DFT results

At the r2SCAN meta-GGA level, MgIr4Si6 in #121 shows an electric field gradient V_zz at Mg of 2.33 ×10²¹ V/m², an asymmetry parameter of the electric field gradient at Mg of 0.00, an absolute value of eQV_zz/h at the magnesium nucleus of 11.2 MHz and a highest zero-field quadrupole resonance frequency of the Mg nuclei of 3.36 MHz. According to r2SCAN meta-GGA, CsLu2F7 in Cmmm has an electric field gradient V_zz at Cs of -9.81 ×10²¹ V/m², an asymmetry parameter of the electric field gradient at Cs of 0.72, an absolute value of eQV_zz/h at the cesium nucleus of 0.814 MHz, a highest zero-field quadrupole resonance frequency of the Cs nuclei of 0.165 MHz, an electric field gradient V_zz at Lu of -7.18 ×10²¹ V/m² and an asymmetry parameter of the electric field gradient at Lu of 0.95. According to r2SCAN+rVV10, C13H9IN2O6 in #2 has an electric field gradient V_zz at I of 121 ×10²¹ V/m², an asymmetry parameter of the electric field gradient at I of 0.11, an absolute value of eQV_zz/h at the iodine nucleus of 2010 MHz and a highest zero-field quadrupole resonance frequency of the I nuclei of 602 MHz. According to r2SCAN meta-GGA, SrNi2Ge2 in #129 has an electric field gradient V_zz at Sr of 1.06 ×10²¹ V/m², an asymmetry parameter of the electric field gradient at Sr of 0.00, an absolute value of eQV_zz/h at the strontium nucleus of 7.84 MHz and a highest zero-field quadrupole resonance frequency of the Sr nuclei of 1.31 MHz. At the r2SCAN+rVV10 level, Rb4BiH in Cmcm shows an electric field gradient V_zz at Bi of -11.0 ×10²¹ V/m², an asymmetry parameter of the electric field gradient at Bi of 0.08, an absolute value of eQV_zz/h at the bismuth nucleus of 112 MHz, a highest zero-field quadrupole resonance frequency of the Bi nuclei of 18.6 MHz, an electric field gradient V_zz at H of -0.09 ×10²¹ V/m² and an asymmetry parameter of the electric field gradient at H of 0.33. According to r2SCAN meta-GGA, ScHfPd4Ga2 in #187 has an electric field gradient V_zz at Sc of -2.38 ×10²¹ V/m², an asymmetry parameter of the electric field gradient at Sc of 0.00, an absolute value of eQV_zz/h at the scandium nucleus of 12.7 MHz, a highest zero-field quadrupole resonance frequency of the Sc nuclei of 2.71 MHz, an electric field gradient V_zz at Hf of -13.0 ×10²¹ V/m² and an asymmetry parameter of the electric field gradient at Hf of 0.00. According to r2SCAN+rVV10, Eu3Al2As4 in #15 has an electric field gradient V_zz at Al of 0.39 ×10²¹ V/m², an asymmetry parameter of the electric field gradient at Al of 0.52, an absolute value of eQV_zz/h at the aluminum nucleus of 1.39 MHz and a highest zero-field quadrupole resonance frequency of the Al nuclei of 0.397 MHz. According to r2SCAN meta-GGA, Ti2Sn in Pnma has an electric field gradient V_zz at Sn of 8.28 ×10²¹ V/m² and an asymmetry parameter of the electric field gradient at Sn of 0.21. According to r2SCAN meta-GGA, TaVMn4 in #216 has an electric field gradient V_zz at Ta of 0.51 ×10²¹ V/m², an asymmetry parameter of the electric field gradient at Ta of 0.00, an absolute value of eQV_zz/h at the tantalum nucleus of 39.0 MHz, a highest zero-field quadrupole resonance frequency of the Ta nuclei of 8.36 MHz, an electric field gradient V_zz at V of 0.75 ×10²¹ V/m² and an asymmetry parameter of the electric field gradient at V of 0.00. According to r2SCAN+rVV10, CdZrCl6 in #162 has an electric field gradient V_zz at Cd of -3.84 ×10²¹ V/m², an asymmetry parameter of the electric field gradient at Cd of 0.00, an electric field gradient V_zz at Zr of -1.16 ×10²¹ V/m², an asymmetry parameter of the electric field gradient at Zr of 0.00, an absolute value of eQV_zz/h at the zirconium nucleus of 4.93 MHz and a highest zero-field quadrupole resonance frequency of the Zr nuclei of 1.48 MHz. At the r2SCAN+rVV10 level, Rh2AsTe in #99 shows an electric field gradient V_zz at Te of -11.2 ×10²¹ V/m² and an asymmetry parameter of the electric field gradient at Te of 0.00. According to r2SCAN meta-GGA, Sr7CaTi8O24 in #221 has an electric field gradient V_zz at Ca of 0.00 ×10²¹ V/m², an electric field gradient V_zz at Ti of -0.137 ×10²¹ V/m², an asymmetry parameter of the electric field gradient at Ti of 0.00, an absolute value of eQV_zz/h at the titanium nucleus of 0.815 MHz and a highest zero-field quadrupole resonance frequency of the Ti nuclei of 0.175 MHz. At the r2SCAN+rVV10 level, Sr4Pd2Bi5 in #10 shows an electric field gradient V_zz at Pd of 8.88 ×10²¹ V/m², an asymmetry parameter of the electric field gradient at Pd of 0.20, an absolute value of eQV_zz/h at the palladium nucleus of 142 MHz and a highest zero-field quadrupole resonance frequency of the Pd nuclei of 42.2 MHz. According to r2SCAN+U+rVV10, Cs3Cu2MnBr8 in #164 has an electric field gradient V_zz at Cu of -5.36 ×10²¹ V/m², an asymmetry parameter of the electric field gradient at Cu of 0.00, an absolute value of eQV_zz/h at the copper nucleus of 28.5 MHz, a highest zero-field quadrupole resonance frequency of the Cu nuclei of 14.3 MHz, an electric field gradient V_zz at Mn of -0.53 ×10²¹ V/m² and an asymmetry parameter of the electric field gradient at Mn of 0.00. At the r2SCAN meta-GGA level, Hf4RhIr3 in #139 shows an electric field gradient V_zz at Hf of -9.52 ×10²¹ V/m², an absolute value of eQV_zz/h at the hafnium nucleus of 776 MHz, a highest zero-field quadrupole resonance frequency of the Hf nuclei of 156 MHz, an electric field gradient V_zz at Rh of 0.96 ×10²¹ V/m² and an asymmetry parameter of the electric field gradient at Rh of 0.00. According to r2SCAN meta-GGA, Ba2Au4ZnGa3 in #115 has an electric field gradient V_zz at Ba of 2.53 ×10²¹ V/m², an asymmetry parameter of the electric field gradient at Ba of 0.47, an absolute value of eQV_zz/h at the barium nucleus of 14.4 MHz, a highest zero-field quadrupole resonance frequency of the Ba nuclei of 7.48 MHz, an electric field gradient V_zz at Zn of 4.81 ×10²¹ V/m² and an asymmetry parameter of the electric field gradient at Zn of 0.00.